Simulation summary

r²SCAN run on Cu2Cl3 (Cc) finished: energy above hull = 27 meV/atom, cohesive energy = 3.02 eV/atom, states at Fermi level = 0.71 per eV per atom, unenhanced Sommerfeld coefficient = 8.40 mJ/(mol K²), density = 3.51 g/cm³
PBEsol+DMFT run on Hf6FeCo2N6 (Fmmm) finished: electronic heat capacity coefficient γ = 30.48 mJ/(mol K²)
r²SCAN run on Mn22GeC6 (P-1) finished: energy above hull = 92 meV/atom, cohesive energy = 4.15 eV/atom, states at Fermi level = 0.59 per eV per atom, unenhanced Sommerfeld coefficient = 40.0 mJ/(mol K²), density = 7.21 g/cm³
r²SCAN run on MnAgAu6 (Amm2) finished: energy above hull = 59 meV/atom, cohesive energy = 3.42 eV/atom, states at Fermi level = 0.34 per eV per atom, unenhanced Sommerfeld coefficient = 6.32 mJ/(mol K²), density = 16.11 g/cm³, formation energy with spin-orbit coupling = -0.095 eV/atom
r²SCAN run on Pd3Ga7 with 2 of 6 Pd atoms replaced by Co finished: volume change on forming from the elements = -7.83 %, heat of formation = -0.3167 eV/atom, energy above competing phases = 0.0380 eV/atom
r²SCAN run on CrB-type YCo finished: energy above hull = 17 meV/atom, cohesive energy = 4.52 eV/atom, states at Fermi level = 0.26 per eV per atom, unenhanced Sommerfeld coefficient = 1.22 mJ/(mol K²), density = 5.87 g/cm³
r²SCAN run on Mo2Rh (I4/mmm) finished: energy above hull = 83 meV/atom, cohesive energy = 5.61 eV/atom, states at Fermi level = 0.42 per eV per atom, unenhanced Sommerfeld coefficient = 2.94 mJ/(mol K²), density = 10.91 g/cm³
r²SCAN run on Y6AsP3S2 (C2/m) finished: energy above hull = 6 meV/atom, cohesive energy = 5.69 eV/atom, states at Fermi level = 0.25 per eV per atom, unenhanced Sommerfeld coefficient = 7.0 mJ/(mol K²), density = 4.68 g/cm³